With AMSET without the carriers' screening of phonons (r2SCAN's bands fitted to HSE06's, with spin-orbit coupling), we obtain for TaAg₃Te₄ (space group P-43m) (temperature: 600, bands: hse06, carriers: holes, doping: 19) a S (AMSET, p = 10¹⁹ cm⁻³, T = 600 K) of 373 uV/K.